First-principles data

1. GeSiO4 (Cmmm), -1% biaxial strain in the (001) plane: DFT-r2SCAN longest Ge bond length in the first coordination shell 1.894 Å, lattice strain perpendicular to the (001) planes 0.583 %